Simulation summary

PET-MAD-S 1.6 (machine-learned potential) run on triclinic Sn4Pb4SeSTe6 [P-1] finished: lowest Γ-point phonon frequency excluding acoustic modes (imaginary reported as negative) = -81.07 1/cm